Computed values

According to r2SCAN, trigonal Y2Pt12Si7 in P-3, trigonal has an energy above the convex hull of 10 meV per atom, a cohesion energy of 6.15 eV/atom, a total DOS at the Fermi energy of 0.23 per eV per atom, a bare electronic specific heat coefficient γ of 11.3 mJ/(mol K²), a ρ of 13.57 g/cm³ and an energy of formation including the spin-orbit interaction of -0.922 eV/atom.